First-principles data

| Crystal | Symmetry | Method | Result |
|---|---|---|---|
| CoMn2NbO6 | P1, No. 1 | GGA-PBEsol | volume of the conventional unit cell 104.4 Å³; number of formula units Z 1; volume per atom 10.44 Å³ |
| Cu2GeSSe2 | Cmc21, No. 36 | LC-ωPBE | unit-cell volume (Z = 4) 474.7 Å³ |
| Mn3O5 | C2/c, No. 15 | r2SCAN+U | unit cell volume 327.4 Å³; number of atoms in the cell 32; volume per atom 10.23 Å³ |
| P-phase NaNbO3 | - | r2SCAN meta-GGA | cell volume V 473.6 Å³; number of formula units Z 8 |
| RbMgCl3 | Pm-3m, No. 221 | r2SCAN+D4 | cell volume V (5 atoms) 124.1 Å³ |
| V6PtBe | Pm-3 | r2SCAN meta-GGA | unit-cell volume (8 atoms) 103.9 Å³; volume per atom 12.99 Å³ |
| Au5Al3 | P4/mmm | GGA-PBEsol | volume of the conventional unit cell 129.4 Å³; number of formula units Z 1; volume per atom 16.18 Å³ |
| KOH | Cmc21 | r2SCAN+rVV10 | unit cell volume (Z = 4) 158.8 Å³ |
| Ba3AgIn3 | C2/m, No. 12 | r2SCAN meta-GGA | unit cell volume 1025 Å³; number of atoms in the cell 28 |
| Ag | - | MACE-MPA-0 (machine-learned potential) | unit cell volume (4 atoms) 72.07 Å³ |
| Ge3S4Te2 | P3m1 | r2SCAN+D3(BJ) | unit cell volume (Z = 1) 199.8 Å³ |
| Sr3CaMg6Ga2 | R3m, No. 160 | GGA-PBEsol | volume of the conventional unit cell (hexagonal axes) 976.6 Å³; number of formula units Z 3 |
| Ba2Pt6ZnGe | C2/m, No. 12 | r2SCAN meta-GGA | cell volume V (20 atoms) 437.6 Å³ |
| cubic double perovskite Ba2YRuO6 | - | r2SCAN meta-GGA | conventional cell volume (40 atoms) 582.8 Å³ |
| TiSn2S5Se | P3m1, No. 156 | PBE+D3(BJ) | cell volume (Z = 1) 193.9 Å³ |
| LaCuV2O7Cl | P4/mmm, No. 123 | r2SCAN meta-GGA | unit cell volume 154.7 Å³; number of formula units Z 1 |
| Ti2SiGe | Pmmm, No. 47 | DFT-LDA | cell volume V 58.05 Å³; number of formula units Z 1 |
| ScTiS | P4/nmm | GGA-PBEsol | conventional cell volume (6 atoms) 104.3 Å³; volume per atom 17.38 Å³ |
| VRu7 | P-6m2 | r2SCAN+rVV10 | cell volume 106.7 Å³; number of atoms in the cell 8 |
| PtF4 | I41md | BLYP | unit-cell volume 281.9 Å³; number of formula units Z 4; volume per atom 14.10 Å³ |
| Ag2CuSn | Pmn21, No. 31 | GGA-PBEsol | volume of the conventional unit cell 134.2 Å³; number of formula units Z 2 |
| LiNbN2 | R-3m, No. 166 | r2SCAN meta-GGA | unit cell volume (hexagonal axes, Z = 3) 124.9 Å³; volume per atom 10.41 Å³ |
| ZrSi2O6 | C222, No. 21 | GGA-PBEsol | volume of the conventional unit cell 309.3 Å³; number of atoms in the cell 18; volume per atom 17.18 Å³ |
| InP8N14 | Imm2, No. 44 | HSE06 hybrid DFT | unit-cell volume 1183 Å³; number of formula units Z 4 |